HSE06 run on LaNiBi (F-43m), +2.4% shear strain between [001] and [110] finished: mean NN distance = 2.863 Å, shortest center-to-vertex distance in the Bi coordination polyhedron = 2.856 Å, longest Bi–neighbour distance in the first coordination sphere = 2.939 Å
r2SCAN run on (100) GdV₂Al₂₀ surface (No. 227), outermost layer 4 Al, subsurface Al finished: WF = 4.34 eV
HSE06 run on Sc₂InGaN₄ (No. 6) finished: ρ_calc = 4.981 g/cm^3, mean NN distance = 2.032 Å, unit-cell edge length a = 5.320 Å, lattice parameter b = 3.447 Å, lattice parameter c = 6.006 Å, lattice angle β of the conventional cell = 90.07 °
optB86b-vdW run on rock-salt LiF finished: bulk modulus B0 = 70 GPa; vs experiment: bulk modulus 67 GPa (cubic, polycrystal, 293 K)
r²SCAN+rVV10 run on WC-type molybdenum phosphide (101̄0)/orthorhombic strontium metavanadate (100) (remark: this method failed a lab check: work of separation) finished: work per unit area to separate the interface into two free surfaces = 0.464 J m⁻²
r²SCAN with spin–orbit coupling run on GaAlP2 (P-4m2) finished: intrinsic σ/τ at 900 K = 0.00013 ×10¹⁸ per Ω m s
r2SCAN run on Ca₂Ga₂GeO₇ (No. 4) finished: peak center of the strongest Raman line = 585 cm^-1, strongest Raman peak area as % of total spectral area = 15, Raman efficiency (strongest line) = 40 ×10⁻⁹ per cm per sr, total Raman scattering efficiency S = 260 ×10⁻⁹ per cm per sr, directionally averaged high-frequency permittivity = 3.15
HSE06 run on KNaAg₂C₄N₄ (No. 10), at 8 GPa (remark: without LO-TO splitting) finished: highest Γ-point phonon frequency = 2275 cm^-1
PBEsol run on TiNi₂In (No. 225) finished: frequency of the lowest Γ-point optical mode (negative values denote imaginary frequencies) = 115.7 cm^-1
r2SCAN run on L12 Ni₃Pt, neutral vacant Pt site, Pt-rich finished: energy of formation with atoms fixed at their unrelaxed positions = 2.20 eV, ΔM_net = -1.2 μB
PBEsol run on Yb2O2Te (P-3m1), at 3 GPa finished: bulk modulus B0 = 130 GPa
HSE06 run on K₃HSe₂O₈ (No. 15) finished: computed energy gap = 5.95 eV